Calculations on a dilute W dopant in ZrSnTe (P4/nmm) with r2SCAN meta-GGA (remark: it replaces Sn) yield a solution energy referenced to the solute chemical potential at saturation of 2.44 eV and a solute misfit volume of -6.7 Å³ per solute atom.